First-principles data

compound; symmetry; functional; stiffness matrix element C15 [GPa]
Ti3IrTe6; #148; DFT-r2SCAN; -4.1
InNbO3; R-3; DFT-r2SCAN; 3.1